Computed values

DFT-HSE06 run on tantalum tungsten boride (TaWB) (P4/mbm, No. 127) finished: unit cell volume (12 atoms) = 154.4 Å³
r²SCAN+rVV10 run on Li2PdAl (F-43m) finished: conventional cell volume = 221.8 Å³, number of atoms in the cell = 16, volume per atom = 13.86 Å³